Crystal & Symmetry & Theory & Remark & Result \\
\hline
ordered Ga$_{0.5}$Al$_{0.5}$P & R3m & r2SCAN with spin–orbit coupling & - & undoped a-axis Seebeck coefficient at 900 K -94 μV/K; intrinsic Seebeck coefficient along the c axis at 900 K -351 μV/K \\
CaSb2Te4 & R-3m & r2SCAN with spin–orbit coupling & The undoped crystal's own electrons and holes change the coefficient by 10 μV/K or more up to 10¹⁸ per cm³ at 600 K and up to 10¹⁹ at 900 K, and the second set's often at heavier doping and lower temperature too. Those values, of which some even have their sign reversed, hang on the gap, and on giving electrons and holes the same relaxation time. r2SCAN usually makes a gap too narrow. HSE06 gives these bands a gap of 0.53 eV & undoped a-axis Seebeck coefficient at 300 K -207 μV/K; undoped a-axis Seebeck coefficient at 600 K -114 μV/K; undoped a-axis Seebeck coefficient at 900 K -82 μV/K; intrinsic Seebeck coefficient along the c axis at 300 K 155 μV/K; intrinsic Seebeck coefficient along the c axis at 600 K 86 μV/K; intrinsic Seebeck coefficient along the c axis at 900 K 56 μV/K \\
CuCoPtS$_4$ & Imma & r2SCAN with spin–orbit coupling & The undoped crystal's own electrons and holes change the coefficient by 10 μV/K or more up to 10¹⁹ per cm³ at 600 K and up to 10²⁰ at 900 K, and the second set's often at heavier doping and lower temperature too. Those values, of which some even have their sign reversed, hang on the gap, and on giving electrons and holes the same relaxation time. r2SCAN usually makes a gap too narrow. HSE06 gives these bands a gap of 1.16 eV & intrinsic thermopower at 600 K -416 μV/K; intrinsic thermopower at 900 K -300 μV/K \\
BaNb$_2$O$_4$ & Pbcm & r2SCAN with spin–orbit coupling & The undoped crystal's own electrons and holes change the coefficient by 10 μV/K or more up to 10¹⁸ per cm³ at 900 K, and the second set's often at heavier doping and lower temperature too. Those values hang on the gap, and on giving electrons and holes the same relaxation time. r2SCAN usually makes a gap too narrow & undoped a-axis Seebeck coefficient at 600 K 243 μV/K; undoped a-axis Seebeck coefficient at 900 K 136 μV/K; thermopower S (undoped, b direction, 600 K) 444 μV/K; thermopower S (undoped, b direction, 900 K) 272 μV/K; intrinsic Seebeck coefficient along the c axis at 600 K 269 μV/K; intrinsic Seebeck coefficient along the c axis at 900 K 158 μV/K \\
HoAuGe & P63mc & r2SCAN with spin–orbit coupling & The undoped crystal's own electrons and holes change the coefficient by 10 μV/K or more up to 10²⁰ per cm³ at 300 K, up to 10²⁰ at 600 K and up to 10²⁰ at 900 K, and the second set's often at heavier doping and lower temperature too. Those values, of which some even have their sign reversed, hang on the overlap, and on giving electrons and holes the same relaxation time. r2SCAN can close a real gap. In the DFT code and without spin-orbit coupling, HSE06 gives these bands no gap & intrinsic thermopower at 300 K -34 μV/K; intrinsic thermopower at 600 K -30 μV/K; intrinsic thermopower at 900 K -21 μV/K \\
ZrPdGe & Pnma & r2SCAN with spin–orbit coupling & The undoped crystal's own electrons and holes change the coefficient by 10 μV/K or more up to 10²⁰ per cm³ at 300 K, up to 10²¹ at 600 K and up to 10²¹ at 900 K, and the second set's often at heavier doping and lower temperature too. Those values, of which some even have their sign reversed, hang on the overlap, and on giving electrons and holes the same relaxation time. HSE06 gives these bands no gap & intrinsic Seebeck coefficient along the c axis at 300 K -54 μV/K; intrinsic Seebeck coefficient along the c axis at 600 K -46 μV/K; intrinsic Seebeck coefficient along the c axis at 900 K -56 μV/K \\
CaGa$_2$As$_2$ & R-3m & HSE06 with spin–orbit coupling & - & undoped a-axis Seebeck coefficient at 300 K -230 μV/K; undoped a-axis Seebeck coefficient at 600 K -189 μV/K; undoped a-axis Seebeck coefficient at 900 K -185 μV/K; intrinsic Seebeck coefficient along the c axis at 300 K 415 μV/K; intrinsic Seebeck coefficient along the c axis at 600 K 215 μV/K; intrinsic Seebeck coefficient along the c axis at 900 K 167 μV/K \\
AuGeP & C2 & HSE06 with spin–orbit coupling & - & intrinsic thermopower at 300 K 60 μV/K; intrinsic thermopower at 600 K 61 μV/K; intrinsic thermopower at 900 K 56 μV/K \\
Cu$_2$MgSnTe$_4$ & I-42m & HSE06 with spin–orbit coupling & - & intrinsic thermopower at 600 K -160 μV/K; intrinsic thermopower at 900 K -64 μV/K \\
SnS & P-1 & HSE06 with spin–orbit coupling & - & intrinsic thermopower at 600 K -197 μV/K; intrinsic thermopower at 900 K -188 μV/K \\
Zr$_2$TiSe$_6$ & C2/m & HSE06 with spin–orbit coupling & - & undoped Seebeck coefficient along the third-best conducting direction at 300 K 34 μV/K; undoped Seebeck coefficient along the third-best conducting direction at 600 K 254 μV/K; undoped Seebeck coefficient along the third-best conducting direction at 900 K 268 μV/K \\
Cu$_3$ScS$_3$ & R-3 & r2SCAN with spin–orbit coupling & The undoped crystal's own electrons and holes change the coefficient by 10 μV/K or more up to 10¹⁸ per cm³ at 900 K, and the second set's often at heavier doping and lower temperature too. Those values hang on the gap, and on giving electrons and holes the same relaxation time. r2SCAN usually makes a gap too narrow. HSE06 gives these bands a gap of 1.95 eV & undoped a-axis Seebeck coefficient at 600 K 416 μV/K; undoped a-axis Seebeck coefficient at 900 K 344 μV/K; intrinsic Seebeck coefficient along the c axis at 600 K 28 μV/K; intrinsic Seebeck coefficient along the c axis at 900 K 143 μV/K \\